Calculated properties

Compound, Space group, Functional, Unit cell volume (20 atoms) [Å³]
Al5P4Sb, "I-4m2, no. 119", DFT (PBEsol), 439.8